- Mg4ZnIn7 (space group P-3m1): r2SCAN interband ε2 (3 eV) 5.9, interband ε2 (5 eV) 1.1
- Nd5Co21B4 (space group P6/mmm): r2SCAN interband ε2 (3 eV) 15, interband ε2 (5 eV) 7.0
- Hf₄SiTe₅ (space group No. 12): r2SCAN+rVV10 interband ε2 (3 eV) 8.4, interband ε2 (5 eV) 11
- Sc₅TiCu₆ (space group No. 71): r2SCAN interband ε2 (3 eV) 9.0, interband ε2 (5 eV) 7.5